Calculated properties

We ran r²SCAN on NaAlGe (space group F-43m) and found that its unit cell volume (Z = 4) is 250.5 Å³.
When ZrN (space group P6$_3$/mmc, no. 194) is calculated with rev-vdW-DF2, the unit cell volume (Z = 2) is 48.00 Å³.
We ran PBE+D3(BJ) on InSb3Te6 (space group R3m) and found that its unit cell volume (hexagonal axes, 30 atoms) is 932.3 Å³.
We ran PET-OMAD-S (machine-learned potential) on WO$_3$ (space group Im$\bar{3}$, no. 204) and found that its unit cell volume (32 atoms) is 426.5 Å³.
We ran revTPSS on Pd$_6$Al$_5$ (space group Immm, no. 71) and found that its unit cell volume is 323.6 Å³, its number of formula units Z is 2 and its volume per atom is 14.71 Å³.
When orthorhombic TiNiSi (space group Pnma) is calculated with r²SCAN, the unit cell volume (Z = 4) is 155.7 Å³.
When MgBeSi$_2$O$_3$N$_2$ (space group P6$_3$/mmc, no. 194) is calculated with r²SCAN, the unit cell volume (18 atoms) is 173.9 Å³.
We ran PET-OMat-S (machine-learned potential) on 3R-CaSi$_2$ and found that its unit cell volume (hexagonal axes, 9 atoms) is 203.7 Å³.
When Hf3C2N (space group C2/m) is calculated with GGA-PBEsol, the unit cell volume is 143.4 Å³, the number of atoms in the cell is 12 and the volume per atom is 11.95 Å³.
When Na$_2$MnF$_4$ (space group Fmmm, no. 69) is calculated with MACE-MPA-0+D3(BJ) (machine-learned potential), the unit cell volume (28 atoms) is 419.2 Å³ and the volume per atom is 14.97 Å³.
We ran r²SCAN on Cu$_3$Ti$_3$S$_8$ (space group R$\bar{3}$m, no. 166) and found that its unit cell volume (hexagonal axes, 42 atoms) is 742.1 Å³ and its volume per atom is 17.67 Å³.
When BaMg (space group Fd$\bar{3}$m, no. 227) is calculated with r2SCAN-L, the unit cell volume (Z = 8) is 571.2 Å³ and the volume per atom is 35.70 Å³.
We ran HSE on NbCo$_3$ (space group P6$_3$mc, no. 186) and found that its unit cell volume (Z = 6) is 316.6 Å³.
We ran HSEsol on K$_2$Se$_3$ (space group Cmc2$_1$, no. 36) and found that its unit cell volume (Z = 4) is 594.8 Å³.
When LiSc$_2$O$_3$ (space group C2/m, no. 12) is calculated with r²SCAN, the unit cell volume (Z = 4) is 247.0 Å³ and the volume per atom is 10.29 Å³.
We ran GGA-PBEsol on wurtz-stannite AgCd$_2$GaS$_4$ and found that its unit cell volume is 365.5 Å³, its number of atoms in the cell is 16 and its volume per atom is 22.85 Å³.